{"compound": "Mg2SiGeO6", "space_group": "C2/m", "method": "HSE06 hybrid DFT", "cell volume V [Å³]": 171.5, "number of atoms in the cell": 20}
{"compound": "GaAlZr10Si6", "space_group": "P-31m", "method": "DFT (PBEsol)", "unit cell volume [Å³]": 324.9, "number of atoms in the cell": 18}
{"compound": "Mo5Ta", "space_group": "P-1", "method": "EAM (force field)", "unit cell volume [Å³]": 95.64, "number of formula units Z": 1, "volume per atom [Å³]": 15.94}
{"compound": "Zn3HgTe4", "space_group": "R3m", "method": "DFT (PBE)", "unit cell volume (hexagonal axes, 24 atoms) [Å³]": 750.2}
{"compound": "NbBiSr2Te6", "space_group": "P-3m1", "method": "MACE-MPA-0 (machine-learned potential)", "unit cell volume (Z = 1) [Å³]": 373.1, "volume per atom [Å³]": 37.31}
{"compound": "Ga5BaSi3", "space_group": "P4mm", "method": "r2SCAN meta-GGA", "conventional cell volume (Z = 1) [Å³]": 201.2}
{"compound": "Mn2NaP2", "space_group": "P-3m1", "method": "r2SCAN meta-GGA", "unit-cell volume (Z = 1) [Å³]": 96.05, "volume per atom [Å³]": 19.21}
{"compound": "BiInCu6", "space_group": "Pmm2", "method": "DFT-LDA", "cell volume V (8 atoms) [Å³]": 112.6}
{"compound": "Zn3CdS4", "space_group": "Cm", "method": "WC", "cell volume [Å³]": 334.3, "number of formula units Z": 2, "volume per atom [Å³]": 20.90}
{"compound": "Sn4Mg2Se5Te", "space_group": "P3m1", "method": "r2SCAN meta-GGA", "volume of the conventional unit cell [Å³]": 314.1, "number of formula units Z": 1}
{"compound": "HgNi4Mn2Ge", "space_group": "R-3m", "method": "SevenNet-l3i5 (machine-learned potential)", "conventional cell volume (hexagonal axes) [Å³]": 311.0, "number of formula units Z": 3}
{"compound": "SnHfCO", "space_group": "R3m", "method": "r2SCAN meta-GGA", "unit cell volume (hexagonal axes) [Å³]": 204.2, "number of atoms in the cell": 12}
{"compound": "RhCr2", "space_group": "Fd-3m", "method": "HISS", "cell volume (24 atoms) [Å³]": 283.0}
{"compound": "Pt4ZrHfMg2", "space_group": "P4/mmm", "method": "PET-MAD-S 1.6 (machine-learned potential)", "volume of the unit cell [Å³]": 137.6, "number of atoms in the cell": 8, "volume per atom [Å³]": 17.20}
{"compound": "SrCaZn2F8", "space_group": "I-4", "method": "r2SCAN meta-GGA", "cell volume (24 atoms) [Å³]": 324.0}
{"compound": "Ti2SnPb3O9", "space_group": "P4mm", "method": "DFT (PBEsol)", "remark": "doubtful: it relaxed to a cell whose proportions differ from the given one's by over 8%", "cell volume V (15 atoms) [Å³]": 194.8}